Simulation summary

1. RbLiTiTe₃ (P2₁/m): r2SCAN+rVV10 electric field gradient (EFG) Vzz at rubidium nuclei -2.12 ×10²¹ V/m², η of the EFG at Rb 0.47, Rb NQCC (absolute value) 6.83 MHz, highest ν_NQR(Rb) 3.54 MHz, electric field gradient (EFG) Vzz at lithium nuclei -0.025 ×10²¹ V/m², η of the EFG at Li 0.11
2. BaPdSnGe2 (I4mm): r2SCAN electric field gradient (EFG) Vzz at barium nuclei 0.93 ×10²¹ V/m², η of the EFG at Ba 0.00, Ba NQCC (absolute value) 5.33 MHz, highest ν_NQR(Ba) 2.66 MHz, electric field gradient (EFG) Vzz at palladium nuclei -0.65 ×10²¹ V/m², η of the EFG at Pd 0.00